Simulation summary

With r2SCAN+rVV10, we obtain for InLi4I5 (I4/m) a volume of the unit cell of 602.6 Å³, a number of atoms in the cell of 20 and a volume per atom of 30.13 Å³.

Calculations on Zn5O4F2 (Pnnm) with r²SCAN yield a volume of the unit cell (Z = 2) of 253.4 Å³ and a volume per atom of 11.52 Å³.

Calculations on CdSb2Te4 (R-3m) with r2SCAN+rVV10 yield a volume of the unit cell (hexagonal axes) of 660.0 Å³ and a number of atoms in the cell of 21.

With r²SCAN, we obtain for HfZr27Ti26C54 (P-1) a volume of the unit cell (108 atoms) of 1260 Å³.

With r²SCAN, we obtain for RuGdSb2 (P4/nmm) a volume of the unit cell of 187.2 Å³ and a number of formula units Z of 2.

Calculations on silicon sesquioxide (R-3c) with r²SCAN yield a volume of the unit cell (hexagonal axes) of 457.8 Å³ and a number of formula units Z of 6.

With r2SCAN+D3(BJ), we obtain for Ge2H4O2SSe (Pc) a volume of the unit cell of 287.8 Å³ and a number of atoms in the cell of 20.

Calculations on anti-Ruddlesden-Popper Ca4Sb2O with GGA-PBEsol yield a volume of the unit cell (14 atoms) of 346.8 Å³.

Calculations on strontium fluorosilicate (F-43m) with PBE0 yield a volume of the unit cell of 447.4 Å³ and a number of atoms in the cell of 32.

Calculations on ZnMgO2 (Pmn21) with PET-OMat-S (machine-learned potential) yield a volume of the unit cell of 98.50 Å³ and a number of formula units Z of 2.

With r²SCAN, we obtain for W3Ti (Fm-3m) a volume of the unit cell of 252.3 Å³, a number of atoms in the cell of 16 and a volume per atom of 15.77 Å³.

Calculations on SnHgSiO (R3m) with r²SCAN yield a volume of the unit cell (hexagonal axes, Z = 3) of 277.0 Å³.

With GGA-PBEsol, we obtain for BeLiSb (P4/nmm) a volume of the unit cell (Z = 2) of 105.4 Å³.

With HSEsol, we obtain for Sn4Pb11AgTe16 (P1) a volume of the unit cell (32 atoms) of 1031 Å³.

Calculations on rock-salt silver(I) fluoride (Fm-3m) with r²SCAN yield a volume of the unit cell of 119.2 Å³ and a number of formula units Z of 4.

With LDA, we obtain for Bi2CuKO2S2 (P-4m2) a volume of the unit cell (Z = 1) of 143.3 Å³.

With GFN1-xTB (tight binding), we obtain for cubic gallium(III) arsenide a volume of the unit cell of 192.8 Å³ and a number of atoms in the cell of 8.

With N12, we obtain for AlIn2N3 (P3m1) a volume of the unit cell of 81.36 Å³ and a number of formula units Z of 1.

With r²SCAN, we obtain for HP2-silicon disulfide a volume of the unit cell of 817.2 Å³ and a number of formula units Z of 12.

Calculations on SnP7 (P-3) with r²SCAN yield a volume of the unit cell of 425.1 Å³ and a number of atoms in the cell of 16.

Calculations on Ni2SeS (P-6m2) with GGA-PBE yield a volume of the unit cell of 57.83 Å³ and a number of formula units Z of 1.

Calculations on CoFeO2 (P3m1) with MACE-MPA-0 (machine-learned potential) yield a volume of the unit cell (Z = 3) of 127.6 Å³.

With MACE-MPA-0 (machine-learned potential), we obtain for fluorite-type PtSn2 (Fm-3m) a volume of the unit cell (Z = 4) of 282.3 Å³ and a volume per atom of 23.52 Å³.

Calculations on Ag3SeO3F3 (R3) with r²SCAN yield a volume of the unit cell (hexagonal axes) of 397.2 Å³, a number of atoms in the cell of 30 and a volume per atom of 13.24 Å³.

With HSE, we obtain for AlGaCu2Se2S2 (P1) a volume of the unit cell (8 atoms) of 162.9 Å³ and a volume per atom of 20.36 Å³.

Calculations on Ga4Zn2ZrHf (I4/mmm) with PET-OMat-S (machine-learned potential) yield a volume of the unit cell of 269.3 Å³, a number of formula units Z of 2 and a volume per atom of 16.83 Å³.

Calculations on Re3Se4Te2 (P-3m1) with rVV10 yield a volume of the unit cell (Z = 1) of 201.5 Å³.

Calculations on RuSc2FeTe6 (Pc) with r2SCAN+rVV10 yield a volume of the unit cell (Z = 2) of 515.0 Å³.

With r²SCAN, we obtain for MnCa2H6 (Fm-3m) a volume of the unit cell of 354.2 Å³ and a number of formula units Z of 4.

Calculations on Cs2CaCdP2 (P-4m2) with GGA-PBEsol yield a volume of the unit cell (Z = 1) of 182.8 Å³.

With PET-OMat-S (machine-learned potential), we obtain for Cd2SeTe (P3m1) a volume of the unit cell of 132.3 Å³, a number of atoms in the cell of 4 and a volume per atom of 33.06 Å³.

Calculations on Nb5Ir (P2/m) with HSE yield a volume of the unit cell (6 atoms) of 102.0 Å³.